crystal; space group; theory; remark; result
Pt2PdSi; #69; DFT-HSE06; -; "cell volume V (Z = 8) 460.1 Å³; volume per atom 14.38 Å³"
Sr2Pd2Ag; Immm; DFT-HSE06; -; unit cell volume (10 atoms) 249.6 Å³
Ca4PdIn; #15; DFT-r2SCAN; -; unit cell volume (Z = 4) 731.8 Å³
Magnéli phase violet tungsten oxide; -; r²SCAN+U; -; "volume of the unit cell 887.8 Å³; number of atoms in the cell 67"
LiHNb2O6; #146; DFT-PBE; -; "unit cell volume (hexagonal axes, 30 atoms) 299.3 Å³; volume per atom 9.978 Å³"
TaNb3Mo4; #47; r²SCAN+SOC; -; "cell volume V 133.3 Å³; number of atoms in the cell 8"
ScNi4Ge2; #136; DFT-PBE; -; "unit cell volume (14 atoms) 189.1 Å³; volume per atom 13.51 Å³"
Ga2Al3Bi5; #119; DFT-PBEsol; -; "unit cell volume 638.4 Å³; number of formula units Z 2"
B2 RhAl; Pm-3m; r²SCAN+rVV10; -; volume of the conventional unit cell (2 atoms) 26.22 Å³
rocksalt lithium chloride; -; PBE+D3; -; "volume of the unit cell 133.3 Å³; number of atoms in the cell 8"
Ga2AlAs3; #5; DFT-HSE06; -; "cell volume V 550.7 Å³; number of atoms in the cell 24; volume per atom 22.94 Å³"
BaMg4Si3; P4/mmm; DFT-PBE; -; conventional cell volume (8 atoms) 183.8 Å³
CaNi2As2; #139; DFT-PBEsol; -; "unit cell volume 160.6 Å³; number of formula units Z 2"
Cu2Co2Al7; #12; EAM (force field); doubtful: it relaxed to a cell whose proportions differ from the given one's by over 8%; unit-cell volume (Z = 2) 333.7 Å³
Al3InP4; #215; SevenNet-l3i5 (machine-learned potential); -; "volume of the conventional unit cell (8 atoms) 177.2 Å³; volume per atom 22.15 Å³"
indium niobate; #13; r²SCAN+rVV10; -; "cell volume V 143.9 Å³; number of atoms in the cell 12"
BaTi3S6; R-3; DFT (LDA); -; "unit cell volume (hexagonal axes) 661.5 Å³; number of atoms in the cell 30"
BaSrAlTaO6; F-43m; vdW-DF-C09; -; "volume of the conventional unit cell (40 atoms) 491.0 Å³; volume per atom 12.28 Å³"
Pb(OH)3; P3; r²SCAN+rVV10; -; unit-cell volume (Z = 2) 147.7 Å³
In2GaAlO6; R-3; DFT-PBEsol; -; "conventional cell volume (hexagonal axes) 316.0 Å³; number of atoms in the cell 30"
Sn3HfF10; #47; AM05; -; "unit cell volume (14 atoms) 186.7 Å³; volume per atom 13.34 Å³"
TaTi5Pt2; #115; EAM (force field); -; "unit cell volume 138.9 Å³; number of formula units Z 1"
CoCu3Al3; #160; EAM (force field); doubtful: it relaxed to a cell whose proportions differ from the given one's by over 8%; "unit cell volume (hexagonal axes) 291.1 Å³; number of formula units Z 3"
KScPb2S6; Amm2; DFT-PBEsol; -; "volume of the unit cell 595.5 Å³; number of formula units Z 2; volume per atom 29.77 Å³"